Task: estimate the r²SCAN+rVV10 result for Cs3LiPu2Cl9 in P-3m1, #164.
Answer: net magnetic moment μ 0.73 μB/atom

Task: estimate the rSCAN result for InRhCo2C in P4/mmm (on the lattice of MgRhCo2C).
Answer: net magnetic moment μ 0.49 μB/atom

Task: estimate the DFT-PBEsol result for a (110)-oriented surface of full-Heusler TiCo2Si (6.0 Å thick).
Answer: net magnetic moment μ 0.03 μB/atom

Q: What does r²SCAN+U give for Gd7InV8F48 in Fm-3m, #225 (remark: the magnetic order is undecided)?
A: The net magnetic moment μ is 0.52 μB/atom.

Task: estimate the DFT (r2SCAN) result for Gd2IrO6 in P2_12_12_1, #19.
Answer: net magnetic moment μ 0.00 μB/atom

Q: What does r²SCAN+U give for Sr2MnFeO6 in Fm-3m, #225?
A: The net magnetic moment μ is 0.74 μB/atom.

Task: estimate the DFT (r2SCAN) result for La6FeSn2S14 in P3, #143.
Answer: net magnetic moment μ 0.17 μB/atom

Q: What does r²SCAN+U give for AgCuScF6 in C2/c, #15?
A: The net magnetic moment μ is 0.11 μB/atom.

Q: What does DFT (LDA) give for HgVS2 in Pmc2_1, #26 (in the ferromagnetic phase)?
A: The net magnetic moment μ is 0.00 μB/atom.

Q: What does DFT (r2SCAN) give for TlCa3InTe4 in P3m1, #156?
A: The net magnetic moment μ is 0.00 μB/atom.

Task: estimate the DFT (r2SCAN) result for Mn2NiPt8 in C2/m, #12.
Answer: net magnetic moment μ 0.14 μB/atom

Q: What does DFT (r2SCAN) give for Sr2ZrTiO6 in Fm-3m?
A: The net magnetic moment μ is 0.00 μB/atom.

Q: What does DFT (r2SCAN) give for ThAgAsO in I4/mmm, #139?
A: The net magnetic moment μ is 0.00 μB/atom.

Q: What does r²SCAN+rVV10 give for BaPd2Sn in Pmmn, #59?
A: The net magnetic moment μ is 0.00 μB/atom.

Task: estimate the DFT (r2SCAN) result for magnesite (magnesium carbonate) in R-3c, #167.
Answer: net magnetic moment μ 0.00 μB/atom

Q: What does DFT (r2SCAN) give for La2ThH6 in I4/mmm, #139?
A: The net magnetic moment μ is 0.00 μB/atom.